DFT results

P2Se3 (space group C2) by optB86b-vdW -> unit cell volume 500.4 Å³, number of formula units Z 4